r2SCAN meta-GGA predicts that Mg2Ni6N (space group Fm-3m) has a magnon bandwidth of 182 meV.